Simulation summary

Formula  Symmetry  Case  Method  Remark  VBM depth below vacuum [eV]
Pb₅ZrTi₄O₁₅(150) slab  #35  Pb₅O₅ termination above ZrTi₄O₁₀, from the bulk band edges  DFT-r2SCAN  -  4.85
rutile-type PdF₂(102) slab  #136  F termination above Pd, from the bulk band edges  DFT-HSE06  -  7.98
GeSiO₄(001) slab  #113  thickness t = 11.2 Å  DFT (LDA)  -  6.65
Zn₃V₂O₈(130) slab  #64  -  DFT-r2SCAN  -  7.93
BaAg₂SnSe₂S₂(101̄) slab  #5  SeS termination above Ag, from the bulk band edges  r²SCAN+rVV10  -  4.74
NaEuAsS₄(120) slab  #40  a half-occupied layer of S termination above a half-occupied layer of EuS₂, a half-occupied layer of S and As, from the bulk band edges  DFT-r2SCAN  -  4.96
CuCr₂O₄(001) slab  #141  Cr₂O₄ termination above Cu, from the bulk band edges  DFT-HSE06  -  6.00
Sr2B2O5  P21/c  (001) surface  DFT-r2SCAN  -  5.36
CsPrZnSe₃(010) slab  #63  -  r²SCAN+rVV10  4f levels left out  3.41
MgTa2S4  Imm2  (010) surface, ending in 2 S over 2 Ta, from the bulk band edges  DFT-r2SCAN  -  5.59
Bi₂Ge₂O₇(110) slab  #12  O termination above O and Bi, from the bulk band edges  DFT-HSE06  -  6.92
Ba₂CePtO₆(100) slab  #225  O termination above 2 Ba, from the bulk band edges  DFT-HSE06  -  4.07
Sr₂Ni(PO₄)₂(100) slab  #14  a half-occupied layer of Sr₂O₂ termination above PO, from the bulk band edges  DFT-HSE06  -  5.91
AlAsO3  R-3  (0001) surface  r²SCAN+D4  -  6.03
SiS₂(101) slab  #142  -  DFT-r2SCAN  -  5.23
Mg₃NiO₄(021) slab  #65  -  r²SCAN+U  -  4.94
Ca2CoSi2O7  P-421m  (100) surface, ending in O over Ca, from the bulk band edges  r²SCAN+U  -  6.19
SmTiO₃Cl(001) slab  #12  Cl termination above Sm, from the bulk band edges  DFT-r2SCAN  4f levels left out  7.63
Ba₂Cu₂CoO₂S₂(105) slab  #139  a half-occupied layer of O termination above Cu, from the bulk band edges  DFT-HSE06  -  4.13
ReTe2Cl12  P-1  (001) surface  r²SCAN+rVV10  -  6.48
BaSnS₃(011) slab  #62  -  DFT-r2SCAN  -  5.63
Ag₂CdGeTe₄(112) slab  #82  3 Te termination above Ag₂CdGe, from the bulk band edges  DFT-HSE06  -  5.63
beta-YF₃(010) slab  -  F termination above YF, from the bulk band edges  DFT-HSE06  -  10.78
LuNb6Cl18  R-3  (10-14) surface, ending in Cl over Cl, Cl, Cl, Nb and Cl, from the bulk band edges  r²SCAN+rVV10  -  5.81